DFT results

At the r2SCAN level, CuInCr4S8 (R3m) shows an average Bader volume of Cu of 14.3 Å3, an average Bader volume of In of 14.4 Å3, an average Bader volume of Cr of 10.6 Å3 and an average Bader volume of S of 23.5 Å3. According to r2SCAN, LiGeSbSe3 (P3m1) has an average Bader volume of Li of 4.1 Å3, an average Bader volume of Ge of 18.9 Å3, an average Bader volume of Sb of 21.7 Å3 and an average Bader volume of Se of 31.6 Å3. At the r2SCAN level, Sc$_{3}$PtN (Pm$\bar{3}$m, cubic) shows an average Bader volume of Sc of 10.7 Å3, an average Bader volume of Pt of 36.5 Å3 and an average Bader volume of N of 13.4 Å3. According to r2SCAN, AuBe12 (I4/mmm) has an average Bader volume of Au of 23.1 Å3 and an average Bader volume of Be of 3.6 Å3. According to r2SCAN, Ag2ZrF7 (C2/c) has an average Bader volume of Ag of 16.3 Å3, an average Bader volume of Zr of 9.1 Å3 and an average Bader volume of F of 11.2 Å3. According to r2SCAN+rVV10, Ba$_{3}$SnAs$_{3}$ (Pnma, orthorhombic) has an average Bader volume of Ba of 29.5 Å3, an average Bader volume of Sn of 26.8 Å3 and an average Bader volume of As of 39.9 Å3. According to r2SCAN+rVV10, Ba$_{6}$SbTe$_{2}$I$_{3}$ (C2/m, monoclinic) has an average Bader volume of Ba of 31.0 Å3, an average Bader volume of Sb of 58.1 Å3, an average Bader volume of Te of 55.0 Å3 and an average Bader volume of I of 54.1 Å3. According to r2SCAN, La$_{2}$MgAg$_{4}$Sn$_{3}$ (P$\bar{4}$m2, tetragonal) has an average Bader volume of La of 25.0 Å3, an average Bader volume of Mg of 7.8 Å3, an average Bader volume of Ag of 25.4 Å3 and an average Bader volume of Sn of 27.6 Å3.